{"compound": "Ba3Y(BO3)3", "space_group": "R-3", "system": "holes", "method": "HSE06 + spin-orbit coupling", "remark": "The holes are so heavy that they may hop rather than move in bands, which the calculation assumes", "highest power factor over relaxation time (300 K) [×10¹⁰ W/(m K² s)]": 11, "highest power factor over relaxation time (600 K) [×10¹⁰ W/(m K² s)]": 11, "highest power factor over relaxation time (900 K) [×10¹⁰ W/(m K² s)]": 10}
{"compound": "(111)-oriented AlZn₂Zr surface", "space_group": "#123", "method": "r2SCAN meta-GGA", "surface energy [J/m²]": 1.83}
{"compound": "Cr₂Te₄V", "space_group": "#12", "method": "r2SCAN meta-GGA", "elastic constant (C46) [GPa]": 4.6}
{"compound": "HfMn₂Se₆Tl₃", "space_group": "#12", "method": "r²SCAN+rVV10", "sizes of spin moments (with spin-orbit coupling, Mn) [μB]": 4.26, "net spin moment (with spin-orbit coupling) [μB per formula unit]": 9.14}
{"compound": "GdVₓTi₁₋ₓO₃ (x = 0.125)", "space_group": "#62", "system": "substitutionally disordered alloy", "method": "HSE06 hybrid DFT", "theoretical band gap [eV]": 1.35}
{"compound": "N₆ScY₅", "space_group": "#12", "system": "missing nitrogen atom (v_N), site 8j at 0.24 0.34 0.75, in the growth that favours it most", "method": "r²SCAN with HSE06 band edges", "remark": "further charges may be stable; Its formation energy is below zero at every Fermi level, so either the crystal takes up this defect in bulk, or a competing phase that would limit it isn't listed", "formation energy with Fermi level at valence band top (charge +3) [eV]": -3.53, "formation energy with Fermi level at valence band top (charge +2) [eV]": -3.14}
{"compound": "zinc-blende GaP", "method": "r2SCAN meta-GGA", "mean lattice thermal conductivity at 300 K [W/(m K)]": 102.9, "mean lattice thermal conductivity at 300 K with a single isotope of each element [W/(m K)]": 114.3, "experimental value": "thermal conductivity 0.77 W/(cm K) (cubic, 300 K)"}
{"compound": "Sc9Ni5Ge8", "space_group": "Immm", "method": "r2SCAN meta-GGA", "absorption of a small sphere in water (400 to 700 nm) [μm²/μm³]": 16, "absorption of a small sphere in water (700 to 1350 nm) [μm²/μm³]": 5.6}
{"compound": "Ag₄Ga₄Mg", "space_group": "#12", "method": "r2SCAN meta-GGA", "bulk modulus [GPa]": 68}
{"compound": "AgAsGa₂Se₂", "space_group": "#119", "system": "silver-on-gallium antisite defect (Ag_Ga)", "method": "r²SCAN+rVV10 with HSE06 band edges", "remark": "further charges may be stable", "transition level above valence band (-1/-2) [eV]": 0.82, "transition level below conduction band (-1/-2) [eV]": 0.10}
{"compound": "TiSnO3", "space_group": "P21/m", "method": "r²SCAN+rVV10", "bulk over shear modulus": 1.54, "longitudinal sound speed [km/s]": 4.30, "transverse sound speed [km/s]": 2.54, "mean sound speed [km/s]": 2.81, "Debye temperature [K]": 347, "minimum lattice thermal conductivity [W/(m K)]": 0.90}
{"compound": "1L WSSe (S side down) on a Sn(101) electrode", "method": "r²SCAN+rVV10", "unrelaxed work of separation [J/m²]": 0.359, "spacing [Å]": 3.064, "work function of the contact [eV]": 4.392, "change of vacuum level on adding the sheet [eV]": -0.488}